- rhombohedral ordered Ca₂AsBr₀.₅I₀.₅ (space group R3̄m): DFT-LDA elastic Debye temperature θ_D 274.4 K
- cubic ordered Ta₀.₇₅Nb₀.₂₅ (space group Fm3̄m): GGA-PBEsol elastic Debye temperature θ_D 263.6 K; vs expt.: Ta0.75Nb0.25 (alloy, Im-3m): Debye temperature 260 K
- V2Ga (space group I4/mmm): r²SCAN elastic Debye temperature θ_D 505.0 K
- rutile tin dioxide: SevenNet-0 (machine-learned potential) elastic Debye temperature θ_D 488.5 K; vs expt.: Debye temperature 570 K
- monoclinic MgMn₃STe₃ (space group C2): GGA-PBEsol elastic Debye temperature θ_D 171.0 K
- tetragonal MgBeSe₂ (space group P4̄m2): PET-OMAD-S (machine-learned potential) elastic Debye temperature θ_D 312.3 K
- tetragonal Li₂BaSiS₄ (space group I4̄2m): GGA-PBEsol elastic Debye temperature θ_D 332.7 K